Calculated properties

| Formula | Symmetry | System | Method | Remark | Specific surface energy [J/m²] | measured |
|---|---|---|---|---|---|---|
| PtV₈ | P3̄m1 | (112̄0) facet | PBE | - | 2.51 | - |
| GeHgMgS₄ | I4̄ | (0 0 1) facet | r2SCAN+rVV10 | - | 0.55 | - |
| HNTh | Pnma | (2 0 1) facet | r2SCAN+rVV10 | - | 1.13 | - |
| La₃Mg₃Ni₂Zn | P6̄2m | (202̄1) facet, non-spin-polarized | r2SCAN | - | 0.93 | - |
| AsLa₂Se | P4/mmm | (2 1 0) facet | r2SCAN+rVV10 | - | 1.02 | - |
| H₄Pd₃ | Fm3̄m | (1 0 0) facet | r2SCAN+rVV10 | - | 1.04 | - |
| Al₂N₃Sc | P3̄m1 | (0001) facet, d_slab = 12.7 Å | BLYP | doubtful: it includes the strain energy of another functional's geometry | 0.64 | - |
| PtSi53 | F-43m | (100) surface | r2SCAN | - | 1.63 | - |
| InN₂Y | I4₁/amd | (0 0 1) facet, d_slab = 9.4 Å | r2SCAN+rVV10 | doubtful: it includes the strain energy of another functional's geometry | 1.40 | - |
| wurtzite GaSb | - | (112̄0) facet, d_slab = 4.3 Å | PBEsol | - | 0.45 | - |
| Al₃As₂P | P3m1 | (112̄0) facet, d_slab = 9.9 Å | PBE+D3 | doubtful: it includes the strain energy of another functional's geometry | 0.94 | - |
| AlFe | Pm3̄m | (1 1 0) facet, d_slab = 6.0 Å | PW91 | doubtful: it includes the strain energy of another functional's geometry | 2.12 | - |
| gamma-TiCu | P4/nmm | (100) surface, 9.2 Å film | PBEsol | - | 2.27 | - |
| Al₂Cu₃ | C2/m | (0 0 1) facet, d_slab = 8.6 Å | MACE-MPA-0 (machine-learned potential) | - | 1.39 | - |
| Be₃Rh | Pm3̄m | (1 1 1) facet | PBE | - | 1.58 | - |
| B₆Ni₁₂Sr | R3̄m | (112̄0) facet, non-spin-polarized | r2SCAN | - | 2.27 | - |
| ilmenite CdSnO3 | R-3 | (11-20) surface, 8.2 Å film | r2SCAN | - | 1.30 | - |
| TaAs | I41md | (001) surface | r2SCAN | - | 2.32 | - |
| PoSc | P6₃/mmc | (112̄0) facet | r2SCAN+rVV10 | - | 0.77 | - |
| AtCuKr | P4/nmm | (1 0 3) facet | r2SCAN+D4 | - | 0.07 | - |
| AsGa₂InP₂ | Cm | (0 1 0) facet, d_slab = 6.0 Å | vdW-DF | doubtful: it includes the strain energy of another functional's geometry | 0.67 | - |
| α-quartz O₂Si | P3₁21 | (0001) facet, d_slab = 5.5 Å | BKS (force field) | - | 3.59 | O2Si (quartz, P3121): mean surface energy 0.78 J/m² (powder) |
| C15 LaRu₂ | - | (1 1 1) facet, terminated at a different atomic plane | PBE | - | 1.34 | - |
| rock-salt InN | Fm3̄m | (0 0 1) facet, d_slab = 9.3 Å | revPBE | doubtful: it includes the strain energy of another functional's geometry | 0.53 | - |